Simulation summary

CuAgIrBr<sub>6</sub> (R3) by optPBE-vdW (remark: doubtful: the smearing may have much effect on the result) -> spin polarization around the Fermi energy -39.62 %, largest local spin magnetic moment μ<sub>spin</sub> 0.304 Bohr magnetons
Mn2CoSn (F-43m), +1% biaxial strain in the (111) plane by MS-PBEl (remark: doubtful: the run may have ended in a false, metastable or unconverged electronic or spin state) -> spin polarization around the Fermi energy -36.90 %, largest local spin magnetic moment μ<sub>spin</sub> 3.732 Bohr magnetons
Gd2Au2In (P4/mbm) by HSE06 (remark: doubtful) -> spin polarization around the Fermi energy -17.54 %
MgCr<sub>5</sub>Te<sub>6</sub>Se<sub>2</sub> (R3m) by r²SCAN -> spin polarization around the Fermi energy 92.02 %, largest local spin magnetic moment μ<sub>spin</sub> 3.855 Bohr magnetons, enthalpy of mixing ΔH<sub>mix</sub> from the F-43m end members MgCr<sub>5</sub>Te<sub>8</sub> and MgCr<sub>5</sub>Se<sub>8</sub> 15.23 meV atom⁻¹